Computed values

When Na7TaAs4 (Pmn21) is calculated with r2SCAN+rVV10, the magnetic moment is 0.00 μB/formula unit.
When Tm4SiN3 (P63/mmc) is calculated with r²SCAN (remark: 4f moments left out), the magnetic moment is 0.00 μB/formula unit.
When RbSc4Zr3N8 (R-3m) is calculated with r²SCAN, the magnetic moment is 0.00 μB/formula unit.
When RbAs (P212121) is calculated with r²SCAN, the magnetic moment is 0.00 μB/formula unit.
We ran r²SCAN on Mg2Al2Si2O9 (P-3c1) and found that its magnetic moment is 0.00 μB/formula unit.
We ran r2SCAN+rVV10 on HfGeAs2 (P21/m) and found that its magnetic moment is 0.00 μB/formula unit.
When MnTi3N4 (I4/mmm) is calculated with r²SCAN, the magnetic moment is 0.00 μB/formula unit.
When ZrCu (P21/m) is calculated with r²SCAN, the magnetic moment is 0.00 μB/formula unit.
When ZnBeSe2 (P-4m2) is calculated with HSE06, the magnetic moment is 0.00 μB/formula unit.
We ran r²SCAN on CsSr2NpO6 (R3m) and found that its magnetic moment is 0.00 μB/formula unit.
We ran r²SCAN on CeIr2B2C (I4/mmm) and found that its magnetic moment is 0.00 μB/formula unit.
When MnFe2Pt (R-3m) is calculated with rev-vdW-DF2 (remark: not the ground state), the magnetic moment is 8.99 μB/formula unit.
We ran r2SCAN+rVV10 on Cs2NiTe4 (Cmcm) and found that its magnetic moment is 0.00 μB/formula unit.
When FeZn3 (Pmmn) is calculated with r²SCAN, the magnetic moment is 0.00 μB/formula unit.
When Ir2B (P63/mmc) is calculated with r²SCAN, the magnetic moment is 0.00 μB/formula unit.
We ran PBEsol on Sc2RhPb (Fm-3m) and found that its magnetic moment is 0.00 μB/formula unit.